First-principles data

- N$_{5}$ScV$_{4}$ (P4/mmm, No. 123): PBEsol unit cell volume (Z = 1) 150.4 Å³
- NSc$_{3}$Zr (P2$_{1}$/m, No. 11): r²SCAN unit cell volume 192.7 Å³, number of formula units Z 2
- SC16 gallium arsenide: r2SCAN+D3(BJ)-ATM unit cell volume 332.6 Å³, number of atoms in the cell 16
- Ac2RuGa (Amm2): r2SCAN+rVV10 unit cell volume 222.7 Å³, number of formula units Z 2, volume per atom 27.84 Å³
- Zr4CSe5 (C2/m): r²SCAN unit cell volume 430.4 Å³, number of atoms in the cell 20
- Br$_{2}$Cl$_{2}$K$_{2}$Mn (Immm, No. 71): r2SCAN+U+rVV10 unit cell volume 398.0 Å³, number of atoms in the cell 14
- rhombohedral BTO: PET-OMat-S (machine-learned potential) unit cell volume (hexagonal axes, 15 atoms) 203.4 Å³, volume per atom 13.56 Å³
- FeGa$_{2}$Te$_{4}$ (P$\bar{4}$2m, No. 111): PBE unit cell volume 217.6 Å³, number of atoms in the cell 7, volume per atom 31.08 Å³
- Cs$_{2}$NO$_{2}$Ta (Cmcm, No. 63): HSEsol unit cell volume 494.2 Å³, number of formula units Z 4
- Au2MgSiTe4 (I-4): WC unit cell volume (Z = 2) 484.8 Å³
- SrAu4P2 (R-3m): PBEsol unit cell volume (hexagonal axes, Z = 3) 404.2 Å³
- Ru$_{3}$Ta (Pm$\bar{3}$m, No. 221): PBE unit cell volume 59.18 Å³, number of atoms in the cell 4
- PbSSe (Ima2, No. 46): TPSS unit cell volume (Z = 4) 304.2 Å³, volume per atom 25.35 Å³
- K5NaO2Po (P4/mmm): PBEsol unit cell volume 282.2 Å³, number of atoms in the cell 9
- wolframite-type zinc tungstate: vdW-DF unit cell volume (Z = 2) 142.0 Å³
- FeMnNi (P3m1, No. 156): SevenNet-l3i5 (machine-learned potential) unit cell volume 31.41 Å³, number of atoms in the cell 3
- Ge$_{3}$NiZr$_{3}$ (C2/m, No. 12): PBE unit cell volume (Z = 4) 493.6 Å³
- LuS$_{7}$SiW$_{2}$ (P312, No. 149): HSE06+D3 unit cell volume 435.2 Å³, number of atoms in the cell 22
- HfMoSi$_{2}$ (Pmm2, No. 25): SevenNet-l3i5 (machine-learned potential) (remark: doubtful: it relaxed to a cell whose proportions differ from the given one's by over 8%) unit cell volume (Z = 1) 65.76 Å³, volume per atom 16.44 Å³
- BaO$_{6}$SrZr$_{2}$ (P4/mmm, No. 123): MACE-MPA-0 (machine-learned potential) unit cell volume 150.9 Å³, number of formula units Z 1, volume per atom 15.09 Å³
- FeSi-type GeRu: PBEsol unit cell volume (8 atoms) 112.6 Å³, volume per atom 14.08 Å³
- Au$_{4}$CoY$_{5}$ (P4/mmm, No. 123): r²SCAN unit cell volume 224.1 Å³, number of atoms in the cell 10
- In2PSb (R3m): PBEsol unit cell volume (hexagonal axes) 366.4 Å³, number of formula units Z 3, volume per atom 30.53 Å³
- E-type europium disilicate (Pnma, No. 62): r²SCAN unit cell volume (44 atoms) 591.4 Å³